Simulation summary

tetragonal Fe4AuAl5 (P4/mmm, tetragonal) / r2SCAN / unit cell volume 129.9 Å³ / number of atoms in the cell 10
monoclinic LuPd2Au2 (C2/m, monoclinic) / PBEsol / volume of the conventional unit cell 171.0 Å³ / number of formula units Z 2
orthorhombic GaAl2As3 (C222, orthorhombic) / LDA / unit cell volume (24 atoms) 535.0 Å³
monoclinic Zr2FeP (P21/m, monoclinic) / r2SCAN / unit cell volume (Z = 2) 137.2 Å³
tetragonal BaAl2SnO6 (I-42m, tetragonal) / r2SCAN / cell volume 218.8 Å³ / number of atoms in the cell 20
double perovskite Sr2InNbO6 (P21/c, monoclinic) / PBEsol / volume of the unit cell (20 atoms) 265.6 Å³ / volume per atom 13.28 Å³
cubic MgS (F-43m, cubic) / r²SCAN+D4 / cell volume (Z = 4) 179.7 Å³
Cr2H(NH2)5 (Pm) / r²SCAN+rVV10 / unit cell volume 158.8 Å³ / number of atoms in the cell 18
Nb2GaC MAX phase (P63/mmc) / PBEsol / volume of the unit cell (8 atoms) 113.4 Å³
cubic K2NiF6 (Fm-3m, cubic) / MACE-MPA-0 (machine-learned potential) / cell volume (36 atoms) 591.2 Å³
tetragonal HfZrTi2As2 (I4mm, tetragonal) / r2SCAN / unit cell volume 209.6 Å³ / number of formula units Z 2
monoclinic WTaMoRu5 (Cm, monoclinic) / PET-OMat-S (machine-learned potential) / conventional cell volume (16 atoms) 238.4 Å³